First-principles data

compound; space group; system; functional; remark; result
LaUCl6; P-6; -; r2SCAN+U; -; volume 26.8 Å³/atom
potassium dithiomolybdate (K2MoO2S2); C2/c, #15; -; SevenNet-l3i5 (machine-learned potential); -; lowest optical phonon at the zone centre (negative if imaginary) 41.01 cm⁻¹
Ni10Co7Fe6Si7O40; Pm, #6; -; DFT (r2SCAN); the magnetic order is undecided; "largest atomic moment 3.74 μB; magnetisation 0.00 T; size of the spin polarisation at Fermi level 0.00 %; lead of parallel spins over the best other order -109 meV per magnetic atom"
LaNiPdSnSb; P4/nmm; -; DFT (r2SCAN); -; "quadrupole coupling size (Ni) 4.10 MHz; highest NQR line (Ni) 2.05 MHz; field gradient Vzz (Sn) -13.0 ×10²¹ V/m²; field gradient's asymmetry (Sn) 0.00; field gradient Vzz (Sb) 2.46 ×10²¹ V/m²; field gradient's asymmetry (Sb) 0.00"
aluminum nitride (AlN); P63mc, #186; Ga diffusing interstitially, wurtzite, 1+ charge state; hybrid DFT (HSE06); -; migration barrier (within the (0 0 1) plane) 0.33 eV
C2H6Cd; P21/c, #14; [010]–[100] shear strain: +6.75%; r2SCAN+D3(BJ); -; calculated band gap 4.11 eV
Y3Ir2PdIn2Sn (011) surface; Amm2, #38; YPdIn-terminated, with Sn beneath; DFT (r2SCAN); -; work function 3.66 eV
BaSrNi2Si2 (barium strontium nickel silicide); Imma, #74; -; DFT (r2SCAN); -; calculated band gap 0.00 eV
SrAg2Si2 (strontium silver silicide); I4/mmm, #139; -; DFT (r2SCAN); -; states at the Fermi level 0.28 per eV per atom
Sr2Ca2As2O; I4/mmm, #139; -; r2SCAN + SOC; -; undoped conductivity over relaxation time (900 K) 0.0013 ×10¹⁸ per Ω m s
RaPb2S3 (radium lead sulfide); Immm, #71; -; DFT (r2SCAN); -; r2SCAN gap without the coupling 1.85 eV
W-Mo compound W4Mo; P-1, #2; -; HSEsol+SOC; -; density of states within about 0.4 eV of the Fermi level 0.330 states/eV per atom
Au-Ag-Ga compound Au4AgGa; Cmmm, #65; -; MACE-MPA-0 (machine-learned potential); -; bulk modulus 107 GPa
Ho-Pt compound HoPt2; Fd-3m, #227; (111) face, Ho-terminated, with Pt beneath; DFT (r2SCAN); -; work function 3.89 eV
Sn2N2BrI; Pmm2, #25; -; r2SCAN+D3(BJ); -; lowest optical phonon at the zone centre (negative if imaginary) 47.43 cm⁻¹
Y3In3USe8; R-3m; -; r2SCAN+rVV10 shifted to the HSE06 gap; -; "refractive index at 589 nm (across c) 2.92; refractive index at 589 nm (along c) 3.01"